* rhombohedral PdZn (No. 166): SevenNet-l3i5 (machine-learned potential) volume of the conventional unit cell (hexagonal axes, 6 atoms) 90.17 Å³
* monoclinic As4CaH4Mg3 (No. 3): MACE-MPA-0 (machine-learned potential) unit-cell volume 227.4 Å³, number of atoms in the cell 12